According to DFT-PBEsol, Al3CoGe2Nb3 (P-62m) has a unit cell volume of 134.5 Å³, a number of formula units Z of 1 and a volume per atom of 14.95 Å³.

At the HSE12 level, YNi4Sn (Cmmm) shows a unit cell volume of 179.6 Å³ and a number of atoms in the cell of 12.

At the DFT (LDA) level, CsCuS2 (Cmcm) shows a unit-cell volume (Z = 4) of 507.5 Å³.

According to DFT (LDA), GeScZn (P-62m) has a volume of the conventional unit cell of 148.0 Å³ and a number of atoms in the cell of 9.

At the PET-OMat-S (machine-learned potential) level, Mg3CdTe4 (P-43m) shows a unit cell volume of 280.0 Å³ and a number of formula units Z of 1.

According to DFT-PBEsol, Cd2Ga8SSb8Te (Pm) has a unit-cell volume of 574.8 Å³ and a number of formula units Z of 1.

At the r2SCAN+SOC level, clinopyroxene CaGe2O6Zn shows a volume of the unit cell of 477.7 Å³, a number of formula units Z of 4 and a volume per atom of 11.94 Å³.

According to Stillinger-Weber (force field), HgZn2S2Te (Imm2) has a cell volume (Z = 2) of 289.8 Å³ and a volume per atom of 24.15 Å³.

According to DFT-r2SCAN, PbSnZnTe3 (I4mm) has a conventional cell volume of 370.3 Å³ and a number of atoms in the cell of 12.

At the DFT-r2SCAN level, CMo3N3Ru (Pm) shows a unit cell volume of 81.72 Å³ and a number of formula units Z of 1.

According to EAM (force field), Co3Cu (C2/m) has a cell volume V of 90.48 Å³ and a number of atoms in the cell of 8.

At the DFT-r2SCAN level, AsCd2P3Si2 (C2) shows a conventional cell volume of 349.8 Å³ and a number of formula units Z of 2.